At the r2SCAN level, BaCaGe (Pnma, No. 62) shows a r2SCAN E<sub>g</sub> w/o SOC of 0.47 eV.
At the r2SCAN+rVV10 level, Y4SbTe3 (Cmmm) shows an interband part of Im ε(ω) at a photon energy of 3 eV of 5.8 and an interband part of Im ε(ω) at a photon energy of 5 eV of 9.5.